Calculated properties

formula & symmetry & case & experiment & theory & remark & result \\
\hline
Li$_2$SiO$_3$ (dilithium metasilicate) & Cmc2$_1$ & - & standard entropy 79.9 J/(mol K) (orthorhombic, 298 K) & r²SCAN & - & phonon entropy at 50 K 1.8 J/(mol K); phonon entropy at 100 K 12.0 J/(mol K); phonon entropy at 200 K 45.0 J/(mol K); phonon entropy at 298 K 78.0 J/(mol K); phonon entropy at 600 K 159.6 J/(mol K); phonon entropy at 1000 K 229.2 J/(mol K) \\
NiAl & P213 & - & - & PBEsol+DMFT & - & electronic specific heat coefficient C$_{el}$/T 1.776 mJ/(mol K²) \\
TaCo$_4$Cu & F-43m & - & - & PBEsol+DMFT & - & electronic specific heat coefficient C$_{el}$/T 40.734 mJ/(mol K²) \\
Zr$_6$InC & R-3 & - & - & r²SCAN & - & energy above the hull (EAH) 80 meV atom⁻¹; atomization energy per atom 5.87 eV atom⁻¹; electronic DOS g(E$_F$) 0.62 per eV per atom; unrenormalized Sommerfeld coefficient γ$_0$ 11.76 mJ/(mol K²); ρ 6.64 g/cm^3 \\
BaPt3AuGa & P-6m2 & - & - & r²SCAN & - & energy above the hull (EAH) 26 meV atom⁻¹; atomization energy per atom 4.94 eV atom⁻¹; electronic DOS g(E$_F$) 0.31 per eV per atom; unrenormalized Sommerfeld coefficient γ$_0$ 4.44 mJ/(mol K²); ρ 13.73 g/cm^3; E$_{form}$ (SOC) -0.695 eV atom⁻¹ \\
Si$_{0.261}$C$_{0.739}$:H glass (31 at.% H, 1.798 g/cc) & - & - & - & r2SCAN+rVV10 & a learned potential made the glass & vibrational entropy at 300 K 0.968 k_B per atom; zero-point energy (ZPE) 180 meV atom⁻¹ \\
Ge–Sb–Te–Se glass (22 at.% Ge, 5 at.% Sb, 49 at.% Te and 24 at.% Se) & - & - & - & r2SCAN+rVV10 & a learned potential made the glass & vibrational entropy at 300 K 5.53 k_B per atom; zero-point energy (ZPE) 22.0 meV atom⁻¹ \\
PdSb$_2$ (palladium diantimonide) & Pnnm & ε_[010] = +1.2%, uniaxial & - & PBEsol+DMFT & - & electronic specific heat coefficient C$_{el}$/T 3.279 mJ/(mol K²) \\
Nb2Ru5GaSi2 & P4/mbm & - & - & r²SCAN & - & energy above the hull (EAH) 84 meV atom⁻¹; atomization energy per atom 6.17 eV atom⁻¹; electronic DOS g(E$_F$) 0.29 per eV per atom; unrenormalized Sommerfeld coefficient γ$_0$ 6.9 mJ/(mol K²); ρ 9.47 g/cm^3 \\
emplectite BiCuS$_2$ & - & - & standard entropy 156 J/(mol K) (298 K, EMF) & r2SCAN+rVV10 & - & phonon entropy at 50 K 24.4 J/(mol K); phonon entropy at 100 K 58.4 J/(mol K); phonon entropy at 200 K 110.8 J/(mol K); phonon entropy at 298 K 146.8 J/(mol K); phonon entropy at 600 K 214.0 J/(mol K); phonon entropy at 1000 K 264.4 J/(mol K) \\
Zr2VTe6 & C2/m & sheet, 1 layer & - & PBEsol+DMFT & - & electronic specific heat coefficient C$_{el}$/T 61.605 mJ/(mol K²) \\
TmCuB$_5$O$_{10}$ & Ibam & - & - & r²SCAN & - & constant-volume heat capacity at 50 K 31 J/(mol K); constant-volume heat capacity at 100 K 90 J/(mol K); constant-volume heat capacity at 200 K 177 J/(mol K); constant-volume heat capacity at 298 K 240 J/(mol K); constant-volume heat capacity at 600 K 343 J/(mol K); constant-volume heat capacity at 1000 K 389 J/(mol K) \\
γ′-TiCo$_3$ & - & +1.5% strain along [111], no Poisson relaxation & - & PBEsol+DMFT & - & electronic specific heat coefficient C$_{el}$/T 23.420 mJ/(mol K²) \\
Ba$_2$Ga$_5$Sn$_3$ & P-4m2 & - & - & r²SCAN & - & energy above the hull (EAH) 77 meV atom⁻¹; atomization energy per atom 3.20 eV atom⁻¹; electronic DOS g(E$_F$) 0.30 per eV per atom; unrenormalized Sommerfeld coefficient γ$_0$ 7.0 mJ/(mol K²); ρ 6.15 g/cm^3; E$_{form}$ (SOC) -0.397 eV atom⁻¹ \\
Ti3VN4 & Pm-3m & - & - & r²SCAN & - & energy above the hull (EAH) 1 meV atom⁻¹; atomization energy per atom 6.53 eV atom⁻¹; electronic DOS g(E$_F$) 0.29 per eV per atom; unrenormalized Sommerfeld coefficient γ$_0$ 5.52 mJ/(mol K²); ρ 5.54 g/cm^3 \\
RhPt3Al & Cmcm & - & - & r²SCAN & - & energy above the hull (EAH) 61 meV atom⁻¹; atomization energy per atom 5.74 eV atom⁻¹; electronic DOS g(E$_F$) 0.80 per eV per atom; unrenormalized Sommerfeld coefficient γ$_0$ 9.35 mJ/(mol K²); ρ 16.28 g/cm^3; E$_{form}$ (SOC) -0.513 eV atom⁻¹ \\
SrP$_{15}$ & P-1 & - & - & r2SCAN+rVV10 & - & energy above the hull (EAH) 38 meV atom⁻¹; atomization energy per atom 3.62 eV atom⁻¹; electronic DOS g(E$_F$) 0.30 per eV per atom; unrenormalized Sommerfeld coefficient γ$_0$ 11.4 mJ/(mol K²); ρ 2.71 g/cm^3 \\
MgAg2ZnAl & P3m1 & - & - & r²SCAN & - & energy above the hull (EAH) 71 meV atom⁻¹; atomization energy per atom 2.56 eV atom⁻¹; electronic DOS g(E$_F$) 0.25 per eV per atom; unrenormalized Sommerfeld coefficient γ$_0$ 2.95 mJ/(mol K²); ρ 6.06 g/cm^3 \\
Hf$_2$VS$_4$Te$_2$ & Cm & - & - & PBEsol+DMFT & - & electronic specific heat coefficient C$_{el}$/T 40.509 mJ/(mol K²) \\
Ni$_3$Cu & Pnma & - & - & r²SCAN & - & energy above the hull (EAH) 57 meV atom⁻¹; atomization energy per atom 4.41 eV atom⁻¹; electronic DOS g(E$_F$) 0.98 per eV per atom; unrenormalized Sommerfeld coefficient γ$_0$ 9.28 mJ/(mol K²); ρ 9.28 g/cm^3 \\
ordered Cs$_{0.5}$Li$_{0.5}$Cl & C2/c & - & - & r2SCAN+rVV10 & - & constant-volume heat capacity at 50 K 21.6 J/(mol K); constant-volume heat capacity at 100 K 33.0 J/(mol K); constant-volume heat capacity at 200 K 42.6 J/(mol K); constant-volume heat capacity at 298 K 46.0 J/(mol K); constant-volume heat capacity at 600 K 48.8 J/(mol K); constant-volume heat capacity at 1000 K 49.4 J/(mol K) \\
TaZrSiO$_x$ glass (Ta:Zr:Si = 60:32:8) & - & - & - & r2SCAN+rVV10 & a learned potential made the glass & vibrational entropy at 300 K 2.36 k_B per atom; zero-point energy (ZPE) 73.1 meV atom⁻¹ \\
TiTa3 & Fm-3m & - & - & r²SCAN & - & energy above the hull (EAH) 62 meV atom⁻¹; atomization energy per atom 7.08 eV atom⁻¹; electronic DOS g(E$_F$) 1.37 per eV per atom; unrenormalized Sommerfeld coefficient γ$_0$ 12.92 mJ/(mol K²); ρ 13.73 g/cm^3; E$_{form}$ (SOC) 0.049 eV atom⁻¹ \\
HfNi2Si2 & I4/mmm & -1% uniaxial strain along [110] & - & PBEsol+DMFT & - & electronic specific heat coefficient C$_{el}$/T 5.705 mJ/(mol K²) \\
Ti$_2$PdAu$_2$ & C2/m & - & - & r²SCAN & - & energy above the hull (EAH) 42 meV atom⁻¹; atomization energy per atom 4.59 eV atom⁻¹; electronic DOS g(E$_F$) 0.50 per eV per atom; unrenormalized Sommerfeld coefficient γ$_0$ 5.85 mJ/(mol K²); ρ 12.06 g/cm^3; E$_{form}$ (SOC) -0.553 eV atom⁻¹ \\
Rb3U2TiTe6 & C2/m & - & - & r2SCAN+rVV10 & - & energy above the hull (EAH) 23 meV atom⁻¹; atomization energy per atom 4.03 eV atom⁻¹; electronic DOS g(E$_F$) 0.11 per eV per atom; unrenormalized Sommerfeld coefficient γ$_0$ 3.1 mJ/(mol K²); ρ 5.88 g/cm^3; E$_{form}$ (SOC) -1.139 eV atom⁻¹ \\
VCo$_2$B$_4$ & Immm & - & - & PBEsol+DMFT & - & electronic specific heat coefficient C$_{el}$/T 7.196 mJ/(mol K²) \\
Ca$_2$Cu$_4$Ga$_3$Sn & P-4m2 & - & - & r²SCAN & - & energy above the hull (EAH) 53 meV atom⁻¹; atomization energy per atom 3.48 eV atom⁻¹; electronic DOS g(E$_F$) 0.37 per eV per atom; unrenormalized Sommerfeld coefficient γ$_0$ 8.7 mJ/(mol K²); ρ 6.01 g/cm^3; E$_{form}$ (SOC) -0.325 eV atom⁻¹ \\
Ba3Zn2In3 & Cmcm & - & - & r²SCAN & - & energy above the hull (EAH) 42 meV atom⁻¹; atomization energy per atom 2.48 eV atom⁻¹; electronic DOS g(E$_F$) 0.54 per eV per atom; unrenormalized Sommerfeld coefficient γ$_0$ 10.24 mJ/(mol K²); ρ 5.65 g/cm^3 \\
Pd$_3$Te$_2$ & R32 & - & - & r2SCAN, harmonic, at constant volume & - & lattice specific heat at 298 K in the harmonic approximation (r2SCAN) 120.5 J/(mol K) \\
Cr$_3$Se$_2$S$_2$ & C2/m & - & - & r²SCAN & - & energy above the hull (EAH) 16 meV atom⁻¹; atomization energy per atom 3.97 eV atom⁻¹; electronic DOS g(E$_F$) 0.20 per eV per atom; unrenormalized Sommerfeld coefficient γ$_0$ 3.22 mJ/(mol K²); ρ 4.86 g/cm^3 \\
Sr2ZnSbP & Cmc21 & - & - & r2SCAN+rVV10 & - & constant-volume heat capacity at 50 K 50.5 J/(mol K); constant-volume heat capacity at 100 K 90.0 J/(mol K); constant-volume heat capacity at 200 K 113.5 J/(mol K); constant-volume heat capacity at 298 K 119.5 J/(mol K); constant-volume heat capacity at 600 K 123.5 J/(mol K); constant-volume heat capacity at 1000 K 124.0 J/(mol K) \\